Compound, Space group, Theory, Remark, Result
HfSnO4, P21212, r2SCAN meta-GGA, -, cell volume V (12 atoms) 144.2 Å³
AlB7As8, P-6m2, GFN1-xTB (tight binding), -, cell volume 277.2 Å³; number of formula units Z 1; volume per atom 17.33 Å³
TiTaW2, F-43m, r²SCAN+SOC, -, cell volume (Z = 4) 261.9 Å³
BAl3As2P2, Pm, r2SCAN meta-GGA, -, unit cell volume 153.4 Å³; number of atoms in the cell 8
ZrTa2Si6, C222, r2SCAN meta-GGA, -, unit cell volume (18 atoms) 271.2 Å³
CdZnS2, R3m, DFT (PBE), -, cell volume V (hexagonal axes) 276.6 Å³; number of atoms in the cell 12
InGa2AlN2As2, Cm, DFT (PBEsol), -, volume of the unit cell 271.6 Å³; number of atoms in the cell 16
IrNi3Cu6Al2, P3m1, r2SCAN meta-GGA, -, unit cell volume 141.4 Å³; number of formula units Z 1; volume per atom 11.78 Å³
Ti2ZnO, Cmcm, DFT (PBEsol), -, cell volume V (Z = 4) 196.0 Å³
Hf2Pd, I4/mmm, r2SCAN meta-GGA, -, volume of the conventional unit cell (Z = 2) 115.1 Å³; volume per atom 19.18 Å³
Sr2Fe(CN)2, I4/mmm, r2SCAN meta-GGA, -, unit cell volume 237.6 Å³; number of atoms in the cell 14; volume per atom 16.97 Å³
gadolinium manganite, Pnma, r2SCAN meta-GGA, not the ground state, conventional cell volume 228.4 Å³; number of formula units Z 4